Computed values

Calculations on Hf3ZrNb4N8 [No. 187] with PET-MAD-S 1.6 (machine-learned potential) yield a cell volume V (16 atoms) of 178.0 Å³. Calculations on MgCd2ZnS4 [No. 6] with DFT (PBEsol) yield a unit cell volume of 181.5 Å³ and a number of formula units Z of 1.